formula & space group & theory & result \\
\hline
Br3 Cl3 Cs2 Pb2 & R$\bar{3}$m & PBEsol+D3(BJ) & unit-cell volume (hexagonal axes) 1093 Å³; number of formula units Z 3 \\
BaSrHfS4 & I4mm & DFT-PBEsol & unit-cell volume (14 atoms) 364.2 Å³; volume per atom 26.01 Å³ \\
Hf6 Pd4 Ti1 Zr1 & I4mm & PET-MAD-S 1.6 (machine-learned potential) & unit-cell volume 455.5 Å³; number of formula units Z 2 \\
Au1 Cu1 Li2 O4 & Cmme & DFT (r2SCAN) & unit-cell volume 342.1 Å³; number of formula units Z 4; volume per atom 10.69 Å³ \\